Simulation summary

DyNiC2 in Amm2 | r2SCAN meta-GGA | C11 229 GPa | C12 70.9 GPa | C13 84.2 GPa | C22 407 GPa | C23 165 GPa | C33 346 GPa
Ni2InGeO6 in P1 | r2SCAN+U | C44 82.7 GPa | C55 80.5 GPa | C66 94.8 GPa | C14 -1.7 GPa | C15 10.0 GPa | C16 11.0 GPa
Sc2Rh4GaAl in P4/mmm | r2SCAN meta-GGA | C11 302 GPa | C12 122 GPa | C13 116 GPa | C33 309 GPa | C44 90.2 GPa | C66 97.1 GPa
MnNiPtAl in I-4m2 | r2SCAN meta-GGA | C11 245 GPa | C12 100 GPa | C13 170 GPa | C33 232 GPa | C44 109 GPa | C66 88.5 GPa